Computed values

NbAl in P$\bar{6}$m2 | AM05 | cell volume (Z = 1): 33.70 Å³ | volume per atom: 16.85 Å³
LiAgTe in F$\bar{4}$3m | r²SCAN | cell volume: 275.6 Å³ | number of atoms in the cell: 12
Fe$_2$Ag$_3$Cu$_2$Ga in Pmmm | PET-OMat-S (machine-learned potential) | cell volume: 116.8 Å³ | number of formula units Z: 1
Sr$_4$AcAsSe$_4$ in I4/mmm | r2SCAN+rVV10 | cell volume: 621.2 Å³ | number of atoms in the cell: 20
Co2LiSn in Fm-3m | HSE (remark: doubtful: a missing or small moment may come from starting with too little spin, or none) | cell volume (Z = 4): 200.1 Å³
zincblende MgSe | r²SCAN | cell volume (8 atoms): 209.4 Å³ | volume per atom: 26.18 Å³
LuAsO4 in I41/a | GGA-PBEsol | cell volume (24 atoms): 266.9 Å³
AgO$_2$ in Fd$\bar{3}$m | MACE-MPA-0 (machine-learned potential) | cell volume: 773.7 Å³ | number of atoms in the cell: 48
CaMg$_2$H$_6$ in P$\bar{3}$1m | HSE | cell volume (9 atoms): 107.0 Å³
Zn$_2$Si$_2$S$_3$Te$_3$ in C2/m | LDA | cell volume (20 atoms): 419.7 Å³
rhombohedral LaAlO3 in R-3c | r²SCAN | cell volume (hexagonal axes): 327.3 Å³ | number of formula units Z: 6 | volume per atom: 10.91 Å³
Y6SbAs3Se2 in C2 | HSE12s | cell volume (24 atoms): 602.3 Å³ | volume per atom: 25.10 Å³
Cd$_2$STe in I$\bar{4}$2d | GGA-PBEsol | cell volume: 464.6 Å³ | number of atoms in the cell: 16
SrRh$_2$Se$_6$ in P$\bar{3}$1m | GGA-PBEsol | cell volume (9 atoms): 205.5 Å³
Hf$_2$Sn in Cmmm | r²SCAN | cell volume (12 atoms): 258.1 Å³ | volume per atom: 21.51 Å³
PbMg$_3$Se$_2$Te$_2$ in Cm | MACE-MPA-0 (machine-learned potential) | cell volume: 522.6 Å³ | number of formula units Z: 2
Th₂RuCl₂ in R3̄m | r2SCAN+rVV10 | cell volume (hexagonal axes): 414.3 Å³ | number of atoms in the cell: 15
MgCdAlGa$_3$O$_8$ in R3m | LDA | cell volume (hexagonal axes): 444.2 Å³ | number of atoms in the cell: 42
Na$_3$Fe$_2$CrO$_6$ in C2/m | r2SCAN+U | cell volume: 251.0 Å³ | number of atoms in the cell: 24 | volume per atom: 10.46 Å³
ZrPt2SSe5 in P3m1 | optB88-vdW | cell volume: 205.9 Å³ | number of atoms in the cell: 9
Sr2CoTaO6 in Fm-3m | r²SCAN | cell volume (Z = 4): 468.4 Å³
InAl$_2$As$_2$Sb in Imm2 | PET-OMAD-S (machine-learned potential) | cell volume (Z = 2): 316.3 Å³
Sn$_3$S$_2$SeTe$_3$ in R3 | rev-vdW-DF2 | cell volume (hexagonal axes): 751.1 Å³ | number of atoms in the cell: 27
Al$_3$GaAs$_4$ in P$\bar{4}$3m | MACE-MPA-0 (machine-learned potential) | cell volume: 187.9 Å³ | number of formula units Z: 1